Computed values

| crystal | space group | method | result |
|---|---|---|---|
| Mg2Bi2Te5 | P-3m1 | rVV10 | volume of the unit cell (Z = 1) 317.9 Å³ |
| TmFeO3 | Pnma | r2SCAN+U+rVV10 | volume of the unit cell 217.2 Å³; number of formula units Z 4 |
| Th3O4NF | P3m1 | HSE06 hybrid DFT | volume of the unit cell 133.0 Å³; number of formula units Z 1 |
| HfSn3O8 | P-4m2 | r2SCAN meta-GGA | volume of the unit cell 134.7 Å³; number of formula units Z 1 |
| YbSO4 | Cmcm | r2SCAN+rVV10 | volume of the unit cell (Z = 4) 305.0 Å³ |
| Cr2ZnB | P63/mmc | r2SCAN meta-GGA | volume of the unit cell 90.18 Å³; number of formula units Z 2 |
| PbGaTaO5 | C2/c | r2SCAN meta-GGA | volume of the unit cell 443.8 Å³; number of atoms in the cell 32 |
| CdCl2-type CdBr2 | R-3m | r2SCAN+rVV10 | volume of the unit cell (hexagonal axes) 259.6 Å³; number of formula units Z 3 |
| Mg4HgSeTe4 | Imm2 | HSE06 hybrid DFT | volume of the unit cell 652.8 Å³; number of formula units Z 2 |
| ZrIn3CN3 | Pm-3m | GGA-PBEsol | volume of the unit cell (8 atoms) 102.0 Å³; volume per atom 12.74 Å³ |
| Ga2TeSe | P63mc | r2SCAN+D3(BJ) | volume of the unit cell (8 atoms) 219.5 Å³ |
| Hf2N2ClBr | R3m | PBE+D3(BJ) | volume of the unit cell (hexagonal axes) 315.4 Å³; number of atoms in the cell 18 |
| VMoNi2 | P4/mmm | r2SCAN meta-GGA | volume of the unit cell (4 atoms) 48.92 Å³ |
| Y2Cu4AlGa3 | Amm2 | PET-OMAD-S (machine-learned potential) | volume of the unit cell 333.0 Å³; number of atoms in the cell 20 |
| AlB12C2 | Cm | r2SCAN meta-GGA | volume of the unit cell 229.8 Å³; number of formula units Z 2 |
| inverse spinel dizinc stannate | Imma | r2SCANh | volume of the unit cell (28 atoms) 321.7 Å³ |